{"formula": "O5 Ra2 Sc2", "sg": "Ima2, #46", "xc": "r2SCAN", "volume of the unit cell (36 atoms) [Å³]": 610.9, "volume per atom [Å³]": 16.97}
{"formula": "Cu2 S4 Sn1 Tl2", "sg": "Ibam, #72", "xc": "BEEF-vdW", "volume of the unit cell [Å³]": 880.9, "number of atoms in the cell": 36, "volume per atom [Å³]": 24.47}
{"formula": "Na1 Nb1 O3", "sg": "Pna2_1, #33", "xc": "PET-OMat-S+D3(BJ) (machine-learned potential)", "volume of the unit cell [Å³]": 241.8, "number of atoms in the cell": 20}
{"formula": "rock-salt CdS", "sg": "Fm-3m", "xc": "r2SCAN", "volume of the unit cell (8 atoms) [Å³]": 162.2}